formula	space group	method	remark	result
Ba2CoH6	Fm-3m	r2SCAN	-	magnetic moment 0.00 μB/formula unit
tetragonal Pd$_{4}$SrNaSi$_{4}$	P4/mmm	r2SCAN	-	total spin moment 0.00 μB per formula unit
monoclinic TiZr$_{3}$O$_{8}$	Pc	r2SCAN	-	total magnetic moment per formula unit 0.00 μB
hexagonal PuHSe	P$\bar{6}$m2	r2SCAN	-	total spin moment 5.00 μB per formula unit
GaO	P21/m	r2SCAN	-	magnetic moment per formula unit 0.00 μB
trigonal Ni$_{2}$TeO$_{6}$	P312	r2SCAN	-	magnetic moment per formula unit 0.00 μB
tetragonal Fe$_{8}$Zn$_{3}$CaO$_{16}$	I$\bar{4}$2d	r2SCAN+U	-	M$_{tot}$ per f.u. 0.00 μ_B
monoclinic CoZnF$_{5}$	P2$_{1}$/c	r2SCAN+U	-	magnetic moment 0.00 μB per formula unit
cubic ZnCo$_{2}$Nb	Fm$\bar{3}$m	r2SCAN	-	magnetic moment 0.00 μB per formula unit
orthorhombic IrRa$_{2}$O$_{5}$	Pnma	r2SCAN+rVV10	-	net moment per formula unit 0.00 μB
orthorhombic Ti$_{11}$NiO$_{24}$	Immm	r2SCAN+U	-	total magnetic moment 0.00 μB/formula unit
Ba2Sr2Nb2O9	P63/m	r2SCANh	-	magnetic moment 0.00 μB/formula unit
Cs2Al2As2O7	P-3m1	HSE06	-	net magnetic moment 0.00 μB/formula unit
Mg7Pt23Au4	Cmmm	r2SCAN	-	magnetic moment 0.00 μB/formula unit
orthorhombic barium magnesium fluoride	Cmc2$_{1}$	PBE	-	net magnetic moment 0.00 μB per formula unit
tetragonal iron palladium	P4/nmm	r2SCAN	-	net moment per formula unit 3.39 μB
hexagonal ThSr$_{2}$S$_{3}$	P6$_{3}$/mmc	r2SCAN+rVV10	-	total magnetic moment per formula unit 0.00 μB
Ba2PtNpO6	C2/m	r2SCAN+U	-	magnetic moment 0.00 μB/formula unit
GaVO4	Cmcm	r2SCAN+U	-	total magnetic moment 0.00 μB/formula unit
orthorhombic Co$_{7}$Rh$_{3}$	Amm2	r2SCAN	another spin order may be lower	total spin moment per formula unit 15.38 μB
rhombohedral CoFe$_{3}$Nb$_{2}$	R$\bar{3}$m	r2SCAN	-	total spin moment 9.36 μB/formula unit
rhombohedral Zr$_{4}$BN$_{3}$	R$\bar{3}$m	r2SCAN+rVV10	-	net moment per formula unit 0.00 μB
hexagonal thallium(I) orthovanadate	P6$_{3}$	r2SCAN+rVV10	-	total magnetic moment per formula unit 0.00 μB
monoclinic RuK$_{3}$Cl$_{6}$	P2$_{1}$/c	r2SCAN+rVV10	-	total magnetic moment 1.0 μB/formula unit